Computed values

The (001) surface of Cu6Zn5Ge [P2/m] (19.1 Å film) was studied in vdW-DF3-opt1, where its electron work function equals 4.90 eV.